DFT results

With r2SCAN+rVV10, harmonic, at constant volume, we obtain for Cu1 In3 Se5 (space group P21) a r²SCAN-calculated harmonic lattice heat capacity Cv at 298 K of 215.1 J/(mol K).
Calculations on S6 Tl2 Zr3 (space group C2/m) with r2SCAN, harmonic, at constant volume yield a r²SCAN-calculated harmonic lattice heat capacity Cv at 298 K of 254 J/(mol K).
Calculations on As1 O5 Ta1 (space group Cmc21) with r2SCAN, harmonic, at constant volume yield a r²SCAN-calculated harmonic lattice heat capacity Cv at 298 K of 126.0 J/(mol K).
With r2SCAN, harmonic, at constant volume, we obtain for Al1 In1 Na2 S4 (space group I-4) a r²SCAN-calculated harmonic lattice heat capacity Cv at 298 K of 179.2 J/(mol K).
With r2SCAN, harmonic, at constant volume, we obtain for Sc3GaN2 (space group P63/mmc) (element: Ga, at: M) a r²SCAN-calculated harmonic lattice heat capacity Cv at 298 K of 121.8 J/(mol K).
Calculations on TeF6 (space group Pnma) with r2SCAN+rVV10, harmonic, at constant volume yield a r²SCAN-calculated harmonic lattice heat capacity Cv at 298 K of 135.1 J/(mol K).
Calculations on B1 Ta1 W2 (space group Cmcm) with r2SCAN, harmonic, at constant volume yield a r²SCAN-calculated harmonic lattice heat capacity Cv at 298 K of 86.0 J/(mol K).
With r2SCAN, harmonic, at constant volume, we obtain for Ru2 Sc1 Ti1 (space group Fm-3m) a r²SCAN-calculated harmonic lattice heat capacity Cv at 298 K of 92.0 J/(mol K).
Calculations on Ba5 F36 Ge1 K6 Li5 Rb1 Zn6 (space group Cm) with r2SCAN, harmonic, at constant volume yield a r²SCAN-calculated harmonic lattice heat capacity Cv at 298 K of 1344 J/(mol K).
Calculations on RaHfO3 (space group Pm-3m) with r2SCAN, harmonic, at constant volume yield a r²SCAN-calculated harmonic lattice heat capacity Cv at 298 K of 104.5 J/(mol K).
With r2SCAN, harmonic, at constant volume, we obtain for Al1 Lu3 O9 Si1 Sr1 (space group P21/c) a r²SCAN-calculated harmonic lattice heat capacity Cv at 298 K of 278 J/(mol K).
Calculations on CsBaBi2Nb3O12 (space group R32) with r2SCAN, harmonic, at constant volume yield a r²SCAN-calculated harmonic lattice heat capacity Cv at 298 K of 378 J/(mol K).
With r2SCAN, harmonic, at constant volume, we obtain for InVO4 (space group P21) a r²SCAN-calculated harmonic lattice heat capacity Cv at 298 K of 110.4 J/(mol K).
In experiments on CdTe (F-43m), the heat capacity is 11.924 cal/(mol K) (298 K). Calculations on hexagonal CdTe with r2SCAN+rVV10, harmonic, at constant volume yield a r²SCAN-calculated harmonic lattice heat capacity Cv at 298 K of 48.6 J/(mol K).
Calculations on Zr5CTe3 (space group Pnma) with r2SCAN, harmonic, at constant volume yield a r²SCAN-calculated harmonic lattice heat capacity Cv at 298 K of 206.1 J/(mol K).
With r2SCAN, harmonic, at constant volume, we obtain for Ba1 Cu1 In1 S3 (space group Cmcm) a r²SCAN-calculated harmonic lattice heat capacity Cv at 298 K of 141.6 J/(mol K).